Calculated properties

Ca2Mg5Zn4 (space group Immm) was studied in r²SCAN, where its density of electronic states at ε_F equals 0.44 per eV per atom.
CaPd2Sn (space group P63/mmc) was studied in r²SCAN, where its density of electronic states at ε_F equals 0.52 per eV per atom.
Within r²SCAN, Ba2PtAu3Ga4 (space group P-4m2) is found to have a density of electronic states at ε_F of 0.52 per eV per atom.
Within r²SCAN, Y5ZrIn6 (space group C2/m) is found to have a density of electronic states at ε_F of 0.51 per eV per atom.
Sc2FeCo2 (space group Immm) was studied in r²SCAN, where its density of electronic states at ε_F equals 0.65 per eV per atom.
Zr3Co2RuGa3 (space group P-62m) was studied in r²SCAN, where its density of electronic states at ε_F equals 0.56 per eV per atom.
Rh4Zn3Ga (space group I4/mmm) was studied in r²SCAN, where its density of electronic states at ε_F equals 0.37 per eV per atom.
Mg8PtGe2 (space group C2/m) was studied in r²SCAN, where its density of electronic states at ε_F equals 0.20 per eV per atom.
Within r2SCAN+rVV10, In8SbAs7 (space group F-43m) is found to have a density of electronic states at ε_F of 0.002 per eV per atom.
V2MnRh (space group P4/mmm) was studied in r²SCAN, where its density of electronic states at ε_F equals 0.79 per eV per atom.
CuAg6 (space group C2/m) was studied in r²SCAN, where its density of electronic states at ε_F equals 0.27 per eV per atom.
Zr2TiPd (space group P4/mmm) was studied in r²SCAN, where its density of electronic states at ε_F equals 0.82 per eV per atom.